Simulation summary

Cu2HgSnSeS3 (space group Cm) by r2SCAN => heat capacity at 50 K and constant volume 72.8 J/(mol K), heat capacity at 100 K and constant volume 127.2 J/(mol K), heat capacity at 200 K and constant volume 172.8 J/(mol K), heat capacity at 298 K and constant volume 186.4 J/(mol K), heat capacity at 600 K and constant volume 196.0 J/(mol K), heat capacity at 1000 K and constant volume 198.4 J/(mol K)
La2NbPt3Ge4 (space group P-4m2) by r2SCAN => convex hull distance ΔE_hull 49 meV/atom, atomisation energy per atom 5.63 eV/atom, D(EF) 0.36 per eV per atom, band value of the electronic specific heat coefficient 8.4 mJ/(mol K²), mass density 10.41 g/cm3, formation energy per atom including spin-orbit coupling -0.933 eV/atom
Ba2GaGeTe5 (space group Cmc21) by r2SCAN+rVV10 => convex hull distance ΔE_hull 81 meV/atom, atomisation energy per atom 3.70 eV/atom, D(EF) 0.36 per eV per atom, band value of the electronic specific heat coefficient 7.65 mJ/(mol K²), mass density 5.72 g/cm3, formation energy per atom including spin-orbit coupling -1.029 eV/atom
TaPd2In (space group P4/mmm) by PBEsol+DMFT => γ 5.620 mJ/(mol K²)
Ag2Au2Zn5 (space group C2/m) by r2SCAN => convex hull distance ΔE_hull 68 meV/atom, atomisation energy per atom 2.30 eV/atom, D(EF) 0.24 per eV per atom, band value of the electronic specific heat coefficient 4.95 mJ/(mol K²), mass density 10.89 g/cm3, formation energy per atom including spin-orbit coupling -0.089 eV/atom
ferric fluoride (FeF3) (space group Fd-3m) by r2SCAN+U => heat capacity at 50 K and constant volume 14.4 J/(mol K), heat capacity at 100 K and constant volume 38.0 J/(mol K), heat capacity at 200 K and constant volume 68.8 J/(mol K), heat capacity at 298 K and constant volume 82.4 J/(mol K), heat capacity at 600 K and constant volume 94.8 J/(mol K), heat capacity at 1000 K and constant volume 98.0 J/(mol K); vs experimental value: FeF3 (R-3c): heat capacity 91.002 J/(mol K) (298.15 K)
Rh2In2Sn, (10-10) film, about 8 Å thick (on the ordered crystal's own axes), with Pb for the outermost In by PBEsol+DMFT => γ 6.280 mJ/(mol K²)
RhSn2 (space group Fm-3m) by r2SCAN => lowest zone-center optical phonon frequency (negative if imaginary) 140.9 cm^-1, mean linear thermal expansivity at 300 K 11.29 ppm/K, average Grüneisen parameter at 300 K 2.034, constant-pressure heat capacity (Cp) at 300 K 74.64 J/(mol K), entropy S at T = 298.15 K 118.11 J/(mol K)
La2YRh4Sb3 (space group P-4m2) by r2SCAN => convex hull distance ΔE_hull 29 meV/atom, atomisation energy per atom 5.12 eV/atom, D(EF) 0.61 per eV per atom, band value of the electronic specific heat coefficient 14.4 mJ/(mol K²), mass density 8.50 g/cm3, formation energy per atom including spin-orbit coupling -0.982 eV/atom
Sc5Pt4Al (space group P4/mmm) by r2SCAN => convex hull distance ΔE_hull 73 meV/atom, atomisation energy per atom 5.78 eV/atom, D(EF) 0.55 per eV per atom, band value of the electronic specific heat coefficient 13.1 mJ/(mol K²), mass density 9.49 g/cm3, formation energy per atom including spin-orbit coupling -1.120 eV/atom
HfRhPdCu (space group Pmmm) by PET-OMAD-S (machine-learned potential) => lowest zone-center optical phonon frequency (negative if imaginary) 121.0 cm^-1, mean linear thermal expansivity at 300 K 10.70 ppm/K, average Grüneisen parameter at 300 K 2.151, constant-pressure heat capacity (Cp) at 300 K 97.48 J/(mol K), entropy S at T = 298.15 K 141.40 J/(mol K)
Mg4NiPt2 (space group R-3m) by r2SCAN => convex hull distance ΔE_hull 55 meV/atom, atomisation energy per atom 3.86 eV/atom, D(EF) 0.37 per eV per atom, band value of the electronic specific heat coefficient 6.02 mJ/(mol K²), mass density 7.67 g/cm3, formation energy per atom including spin-orbit coupling -0.565 eV/atom
ordered Hf0.2Zr0.8C (space group I4/m) by a learned potential, quasi-harmonic to first order, at constant pressure, without any electrons' part, on a structure that the potential relaxed and DFT didn't => constant-pressure heat capacity at 300 K from a machine-learning potential 37.6 J/(mol K)
Ca2CuSi (space group P21/m) by r2SCAN => convex hull distance ΔE_hull 54 meV/atom, atomisation energy per atom 3.55 eV/atom, D(EF) 0.45 per eV per atom, band value of the electronic specific heat coefficient 4.24 mJ/(mol K²), mass density 2.95 g/cm3
Fe2In3 (space group P-3m1) by PBEsol+DMFT => γ 156.45 mJ/(mol K²)
ScWSi (space group Pnma) by r2SCAN => convex hull distance ΔE_hull 4 meV/atom, atomisation energy per atom 6.13 eV/atom, D(EF) 0.41 per eV per atom, band value of the electronic specific heat coefficient 2.91 mJ/(mol K²), mass density 8.44 g/cm3, formation energy per atom including spin-orbit coupling -0.563 eV/atom